DFT results

Cs2RbGaO3 (C2/m) by r2SCAN + spin-orbit coupling => valence spin splitting 0.00 meV, valence spin splitting coefficient α 0.00 eV Å, conduction spin splitting 0.00 meV, conduction spin splitting coefficient α 0.00 eV Å
TiPd4Au (Cmme) by DFT-r2SCAN => absorption of a small sphere in water (400 to 700 nm) 9.6 μm²/μm³, absorption of a small sphere in water (700 to 1350 nm) 3.2 μm²/μm³
Mn2IrS6 (P-1) by r2SCAN+rVV10 => elastic constant (C24) 15.4 GPa, elastic constant (C25) -0.3 GPa, elastic constant (C26) 0.0 GPa, elastic constant (C34) 34.0 GPa, elastic constant (C35) -0.3 GPa, elastic constant (C36) -0.7 GPa
Sr4PdBi2Sb2 (C2/m) by r2SCAN+rVV10 => interband ε2 (0.5 eV) 4.8, interband ε2 (0.75 eV) 8.9, interband ε2 (1 eV) 11, interband ε2 (1.25 eV) 22, interband ε2 (1.5 eV) 20, interband ε2 (2 eV) 17
C16H21NOTi (P-1) by DFT-HSE06 => theoretical least direct gap 3.55 eV, theoretical band gap with spin-orbit coupling 3.54 eV
ZrRuTe (F-43m) by r2SCAN+rVV10 => density 8.61 g/cm³, energy above competing phases -61 meV/atom, cohesive energy 5.89 eV/atom
Ni3O4 (Cmmm), temperature: 300 K by r2SCAN+U => lattice thermal conductivity (a) 17 W/(m K), lattice thermal conductivity (b) 18 W/(m K), lattice thermal conductivity (c) 36 W/(m K)
MgVO3 (Cmcm), gold incorporated on the vanadium sublattice (Au_V), 25% Au doping by DFT-PBEsol => net spin moment of the cell 2 μB, largest spin moment on one atom 0.563 μB
Rb4MgF6 (R-3c) by DFT-r2SCAN => mean on site force constant (Rb) 48 N/m, mean on site force constant (Mg) 179 N/m, mean on site force constant (F) 66 N/m
weberite-type Ag2NiCrF7 (Imma), temperature: 300 K by r2SCAN+U => frequency below which heat is carried in 100 nm grains (50%) 96 cm-1, frequency below which heat is carried in 100 nm grains (90%) 440 cm-1
interface of In0.1875Al0.125Ga0.6875As with Al0.625Ga0.375As0.8125P0.1875 (substrate: GaAs(001)) by HSE06 + spin-orbit coupling => electron barrier from the first layer into the second 0.257 eV, hole barrier from the first layer into the second 0.436 eV, theoretical first layer's gap 1.23 eV, theoretical second layer's gap 1.92 eV
HfTiIr2Cu2Ga2 (P-4m2) by DFT-r2SCAN => theoretical band gap 0.00 eV
Zr5Zn2Bi (I4/mcm) by DFT-r2SCAN => states at Fermi level with spin-orbit coupling 0.63 per eV per atom
NaSr3IrO6 (R-3c) by r2SCAN shifted to the HSE06 gap => refractive index at 589 nm (across c) 1.63, refractive index at 589 nm (along c) 1.35
Sr2NiZn6 (P-3m1) by DFT-r2SCAN => nearest neighbours (Ni–Zn) 2.52 Å, nearest neighbours (Sr–Zn) 3.12 Å
SnTaS2 (P63/mmc) by r2SCAN+rVV10 => net magnetic moment 0.00 μB per atom
Ta4SiC2As (P-6m2) by DFT-r2SCAN => plasma frequency 4.26 eV, rms Fermi velocity 6.48 ×10⁵ m/s, resistivity times mean free path 18.5 ×10⁻¹⁶ Ω m², lowest plasma frequency 4.09 eV, highest plasma frequency 4.58 eV, resistivity times mean free path along best axis 15.6 ×10⁻¹⁶ Ω m²
AgVO3·H2O (Pnma) by r2SCAN+rVV10 => bulk over shear modulus 1.86, longitudinal sound speed 3.51 km/s, transverse sound speed 1.96 km/s, mean sound speed 2.18 km/s, Debye temperature 287 K, minimum lattice thermal conductivity 0.80 W/(m K)
CrTi4Se8 (C2/m) by DFT-r2SCAN => net magnetic moment 0.00 μB per atom
CaPb3I8 (R-3m) by r2SCAN+rVV10 => energy above hull 1 meV/atom, cohesive energy 2.94 eV/atom, density 5.54 g/cm³, formation energy with spin-orbit coupling -0.940 eV/atom
CaZn2N2 (P-3m1) by r2SCAN shifted to the HSE06 gap => refractive index at long wavelengths 2.49, electronic permittivity 6.22, refractive index at 589 nm 2.77, birefringence at long wavelengths 0.070, birefringence at 589 nm 0.162, onset of direct absorption at 1 per μm 1.93 eV
CaCuGe2O6 (C2/c) by DFT-r2SCAN => magnetisation 0.089 T
Tl3TaO4 (P63/m) by r2SCANh => theoretical band gap 2.77 eV
α-Ga4GeO8 (C2/m), Mg on Ga's site, site 4i at 0.24 0 0.64 by DFT-HSE06 (remark: further charges may be stable) => transition level above valence band (+1/0) 0.36 eV, transition level below conduction band (+1/0) 3.92 eV, transition level above valence band (0/-1) 0.93 eV, transition level below conduction band (0/-1) 3.35 eV